Simulation summary

WSi4C5 (P3m1) by rMS-RPBEl → cell volume V 109.8 Å³, number of formula units Z 1, volume per atom 10.98 Å³
O1 Tl2 (No. 164) by r2SCAN+rVV10 → cell volume V (3 atoms) 68.31 Å³, volume per atom 22.77 Å³
hexagonal P<sub>4</sub>O<sub>10</sub> (No. 161) by DFT-PBEsol → volume of the conventional unit cell (hexagonal axes) 1521 Å³, number of atoms in the cell 84
Bi4 Br1 O4 P1 (No. 12) by DFT-PBE → unit-cell volume 397.0 Å³, number of formula units Z 2
Sn7C (P-43m) by DFT-PBEsol → unit cell volume 234.2 Å³, number of atoms in the cell 8
C5 Hf6 O1 (No. 12) by SevenNet-0 (machine-learned potential) → volume of the unit cell (Z = 2) 298.6 Å³
La2 Li1 Nb1 O6 (No. 146) by DFT-r2SCAN (remark: doubtful) → unit cell volume (hexagonal axes, Z = 3) 378.1 Å³
Mn1 O6 Pb2 Re1 (No. 12) by DFT-r2SCAN → cell volume V 777.0 Å³, number of atoms in the cell 60
Fe2 Ni9 Pt1 (No. 65) by DFT-PBEsol → conventional cell volume (24 atoms) 263.5 Å³
Pd6Ag7Hg (C2) by DFT-PBEsol → unit cell volume 444.3 Å³, number of formula units Z 2
B2 Ru2 Y1 (No. 139) by DFT-HSE06 → unit cell volume (Z = 2) 146.6 Å³
Ba1 La4 Y4 (No. 139) by DFT-r2SCAN → cell volume V (Z = 2) 667.4 Å³, volume per atom 37.08 Å³
Ga2 S3 (No. 167) by PET-OMAD-S (machine-learned potential) → cell volume (hexagonal axes) 539.8 Å³, number of formula units Z 6
Al2 F10 Fe1 Mn1 (No. 12) by DFT-PBE → unit cell volume 349.0 Å³, number of atoms in the cell 28
S2 V1 (No. 194) by r2SCAN+D3(BJ) → unit cell volume (12 atoms) 200.6 Å³
Co1 Cu1 Pt1 Ti1 (No. 47) by MACE-MPA-0 (machine-learned potential) → unit cell volume (4 atoms) 53.08 Å³